According to HSE06, TlCd2NpO6 in R3 has a computed Eg of 1.96 eV.
At the HSE06 level, SrCu2O2 in I4_1/amd (on the r2SCAN structure) shows a computed Eg of 3.19 eV. Experimentally, it has a band gap of 3.3 eV (298 K).
At the HSE06 level, PdZnF4 in I-4 shows a computed Eg of 3.76 eV.
At the HSE06 level, CaYAlHfO6 in P-1 shows a computed Eg of 6.62 eV.
At the HSE06 level, RbSr2TaO5 in Immm shows a computed Eg of 4.98 eV.
At the r2SCAN+rVV10 level, La4Sc4SeS in C2/m (on the lattice of La4Al4SeS) shows a computed Eg of 0.00 eV.
According to r2SCAN+D3(BJ)-ATM, rhombohedral perovskite BiAlO3 has a computed Eg of 3.43 eV.
At the HSE06 level, CsLuCuSe3 in P2_1/m shows a computed Eg of 0.00 eV.
According to B3LYP, InGe3O6H3 in R3m has a computed Eg of 3.76 eV.
At the r2SCAN level, LiGd4AuO8 in Cmmm shows a computed Eg of 2.31 eV.
According to HSE12, ScLaSe3 in P21/m has a computed Eg of 1.80 eV.
At the HSE06 level, ScAuO2 in R-3m shows a computed Eg of 3.02 eV.